DFT results

Formula; Symmetry; Method; Result
rhombohedral Li₂TiS₃ (lithium titanium sulfide); R-3; HSE06; "calculated min. direct gap 2.02 eV; ρ 2.70 g/cc; energy above the lowest-energy combination of other phases 6 meV per atom"
hexagonal YScPd₄Al₂ intermetallic; P-6m2; r2SCAN; "minimum Pd–Al interatomic distance 2.58 Å; minimum Sc–Pd interatomic distance 2.86 Å; minimum Y–Pd interatomic distance 2.95 Å"